monoclinic BaPt<sub>2</sub>As<sub>2</sub> [P2<sub>1</sub>/m]; r2SCAN; width of the hyperbolic frequency range: 0.00 eV; average interband dielectric loss factor ε″ over the 800–2500 nm band: 24
hexagonal Zr<sub>2</sub>CuZn<sub>3</sub> [P6<sub>3</sub>/mmc]; r2SCAN; width of the hyperbolic frequency range: 0.00 eV; average interband dielectric loss factor ε″ over the 800–2500 nm band: 42
rhombohedral BaPt<sub>3</sub> [R-3m]; r2SCAN; width of the hyperbolic frequency range: 1.22 eV; average interband dielectric loss factor ε″ over the 800–2500 nm band: 18
orthorhombic Ag<sub>4</sub>Zn<sub>2</sub>Ga [Cmmm]; r2SCAN; width of the hyperbolic frequency range: 0.00 eV; average interband dielectric loss factor ε″ over the 800–2500 nm band: 37
Nb2V4W5 [P-1]; r2SCAN; width of the hyperbolic frequency range: 0.00 eV; average interband dielectric loss factor ε″ over the 800–2500 nm band: 44
tetragonal Ti<sub>8</sub>RhPd<sub>3</sub> [P4/mmm]; r2SCAN; width of the hyperbolic frequency range: 0.00 eV; average interband dielectric loss factor ε″ over the 800–2500 nm band: 40
orthorhombic NiBi<sub>2</sub> [Pnma]; r2SCAN+rVV10; width of the hyperbolic frequency range: 0.00 eV; average interband dielectric loss factor ε″ over the 800–2500 nm band: 50
tetragonal ZrPd<sub>14</sub>Ag [P4/mmm]; r2SCAN; width of the hyperbolic frequency range: 0.00 eV; average interband dielectric loss factor ε″ over the 800–2500 nm band: 53
orthorhombic Sr<sub>2</sub>PdBi<sub>3</sub> [Pmm2]; r2SCAN+rVV10; width of the hyperbolic frequency range: 0.38 eV; average interband dielectric loss factor ε″ over the 800–2500 nm band: 21
hexagonal Mg<sub>3</sub>Pd<sub>3</sub>AgZn<sub>2</sub> [P-62m]; r2SCAN; width of the hyperbolic frequency range: 0.00 eV; average interband dielectric loss factor ε″ over the 800–2500 nm band: 36
tetragonal Sc<sub>4</sub>RuPd<sub>3</sub> [P4/mmm]; r2SCAN; width of the hyperbolic frequency range: 0.00 eV; average interband dielectric loss factor ε″ over the 800–2500 nm band: 27
Mg5Pd3Zn [P63/mcm]; r2SCAN; width of the hyperbolic frequency range: 0.00 eV; average interband dielectric loss factor ε″ over the 800–2500 nm band: 41
Sr2IrO4 [I41/acd]; r2SCAN; width of the hyperbolic frequency range: 0.85 eV; average interband dielectric loss factor ε″ over the 800–2500 nm band: 0.38
tetragonal SrAu<sub>4</sub>Sn<sub>6</sub> [I-42m]; r2SCAN; width of the hyperbolic frequency range: 0.00 eV; average interband dielectric loss factor ε″ over the 800–2500 nm band: 62
Mg4HfZn5 [P4/mmm]; r2SCAN; width of the hyperbolic frequency range: 0.00 eV; average interband dielectric loss factor ε″ over the 800–2500 nm band: 73
tetragonal Mg<sub>4</sub>IrAg<sub>3</sub> [P4/mmm]; r2SCAN; width of the hyperbolic frequency range: 0.00 eV; average interband dielectric loss factor ε″ over the 800–2500 nm band: 40
orthorhombic Zr<sub>6</sub>NbIr<sub>5</sub> [Cmmm]; r2SCAN; width of the hyperbolic frequency range: 0.00 eV; average interband dielectric loss factor ε″ over the 800–2500 nm band: 47
orthorhombic Sc<sub>2</sub>CuSe [Cmcm]; r2SCAN; width of the hyperbolic frequency range: 0.00 eV; average interband dielectric loss factor ε″ over the 800–2500 nm band: 29
orthorhombic Y<sub>2</sub>Rh<sub>2</sub>CuSi<sub>3</sub> [Amm2]; r2SCAN; width of the hyperbolic frequency range: 0.00 eV; average interband dielectric loss factor ε″ over the 800–2500 nm band: 28
La2Ir [P42/mnm]; r2SCAN; width of the hyperbolic frequency range: 0.00 eV; average interband dielectric loss factor ε″ over the 800–2500 nm band: 28
Ba2NiCuIn6 [R-3m]; r2SCAN; width of the hyperbolic frequency range: 0.00 eV; average interband dielectric loss factor ε″ over the 800–2500 nm band: 46
Sr2Cu5Zn4 [Fmmm]; r2SCAN; width of the hyperbolic frequency range: 0.00 eV; average interband dielectric loss factor ε″ over the 800–2500 nm band: 48
hexagonal Y<sub>3</sub>Mg<sub>3</sub>Au<sub>2</sub>Ga [P-62m]; r2SCAN; width of the hyperbolic frequency range: 0.00 eV; average interband dielectric loss factor ε″ over the 800–2500 nm band: 34
trigonal Hf<sub>4</sub>Ir<sub>2</sub>Cu<sub>3</sub> [P-3m1]; r2SCAN; width of the hyperbolic frequency range: 0.00 eV; average interband dielectric loss factor ε″ over the 800–2500 nm band: 43
tetragonal Mg<sub>3</sub>PdPt<sub>2</sub> [P4/mmm]; r2SCAN; width of the hyperbolic frequency range: 0.00 eV; average interband dielectric loss factor ε″ over the 800–2500 nm band: 22
monoclinic SrZn<sub>11</sub>Al [C2/m]; r2SCAN; width of the hyperbolic frequency range: 0.00 eV; average interband dielectric loss factor ε″ over the 800–2500 nm band: 66
Zr4SnC2S [P-6m2]; r2SCAN; width of the hyperbolic frequency range: 0.00 eV; average interband dielectric loss factor ε″ over the 800–2500 nm band: 30
rhombohedral Ca<sub>2</sub>PtGa [R3m]; r2SCAN+rVV10; width of the hyperbolic frequency range: 0.00 eV; average interband dielectric loss factor ε″ over the 800–2500 nm band: 21
AgPbBr4 [P21/c]; r2SCAN+rVV10; width of the hyperbolic frequency range: 0.00 eV; average interband dielectric loss factor ε″ over the 800–2500 nm band: 5.1
La4RuPd2 [C2/m]; r2SCAN; width of the hyperbolic frequency range: 0.00 eV; average interband dielectric loss factor ε″ over the 800–2500 nm band: 36
tetragonal La<sub>2</sub>MgHf [P4/mmm]; r2SCAN; width of the hyperbolic frequency range: 0.00 eV; average interband dielectric loss factor ε″ over the 800–2500 nm band: 48
orthorhombic YMg<sub>5</sub>Ir [Cmcm]; r2SCAN; width of the hyperbolic frequency range: 0.00 eV; average interband dielectric loss factor ε″ over the 800–2500 nm band: 57